DFT results

At the HSE level, trigonal CdNpI6 (space group P-31m) shows a calculated band gap of 1.94 eV. At the HSE level, Pb4SeS2Te (space group Pmmm) shows a calculated band gap of 0.54 eV. According to r2SCAN+U, monoclinic PbV6O11 (space group C2/m) has a calculated band gap of 0.00 eV. At the HSE level, monoclinic YSbSe3 (space group P2_1/m) shows a calculated band gap of 1.33 eV.